DFT results

compound & space group & theory & volume [Å³ per atom] \\
\hline
V2GeSn & Pmm2 & SOGGA11 & 20.2 \\